Simulation summary

compound & space group & functional & relative energy E$_{rel}$ (reference: I4mm ordering) [meV/atom] \\
\hline
orthorhombic Pt$_{2}$Ni$_{2}$AgRu$_{3}$ & No. 25 & PET-OMat-S (machine-learned potential) & -66.84 \\